MnCuTlTe2Se (P2_1/m, No. 11) by r2SCAN+rVV10 => occupied Se 4p band centre relative to E_F -3.16 eV
Mg2ScY3 (P4/mmm, No. 123) by r²SCAN => atomic volume 28 Å³/atom
V2NbTa4 (Cmmm, No. 65) by v2-sregTM => N(E) within ~0.4 eV of E_F 0.971 states/eV per atom
rhombohedral Ni3S2(10-11) covered by cubic ScS(100) by r2SCAN+rVV10 => work per unit area to separate the interface into two free surfaces 1.47 J/m2, shortest nearest-neighbour distance across the interface 2.35 angstrom, contact potential across the interface -1.94 eV